Calculated properties

Q: What does r2SCAN+U give for Rb4Cu6O5 (P31m, trigonal)?
A: The shear modulus μ is 8 GPa and the Young's modulus (Y) is 20 GPa.

Q: What does r2SCAN+U give for SrMnP2O7 (P21/c)?
A: The shear modulus μ is 37 GPa and the Young's modulus (Y) is 94 GPa.